First-principles data

At the DFT-r2SCAN level, ScHfZn4 (F-43m, #216) shows a magnetic moment on the scandium atom of 0.51 μ_B and a magnetic moment on the hafnium atom of 0.52 μ_B.

According to DFT-r2SCAN, Eu5Pd2 (C2/c, #15) has a magnetic moment on the palladium atom of -0.06 μ_B.

At the DFT-r2SCAN level, CuMgPuSe3 (P21/m) shows a magnetic moment on the plutonium atom of 4.86 μ_B.

According to DFT-r2SCAN, WNi14Ga (P4/mmm, #123) has a magnetic moment on the tungsten atom of -0.09 μ_B.